First-principles data

With BEEF-vdW, we obtain for intermetallic BaMgAu2 in R-3m a unit cell volume (hexagonal axes, 12 atoms) of 337.4 Å³. Calculations on lithium neodymium oxide (LiNdO2) in P2_1/c with r2SCAN meta-GGA yield a cell volume (Z = 4) of 197.9 Å³ and a volume per atom of 12.37 Å³. With r2SCAN+SOC, we obtain for inverse perovskite Sc3InN a cell volume V (5 atoms) of 88.35 Å³. Calculations on potassium aluminum sulfide (KAlS2) in I-4m2 with DFT (PBEsol) yield a volume of the conventional unit cell of 177.8 Å³ and a number of atoms in the cell of 8. With r2SCAN+D3, we obtain for cotunnite-type CaH2 in Pnma a unit cell volume (12 atoms) of 138.4 Å³. Calculations on BiSbSe2Te in R3m with PBE+D3(BJ) yield a unit cell volume (hexagonal axes, 15 atoms) of 433.3 Å³. Calculations on rhombohedral silver antimony telluride with r2SCAN+rVV10 yield a unit cell volume (hexagonal axes, 12 atoms) of 334.7 Å³. With r2SCAN+U, we obtain for BaAgVO4 in P-3m1 a cell volume V of 220.9 Å³ and a number of atoms in the cell of 14.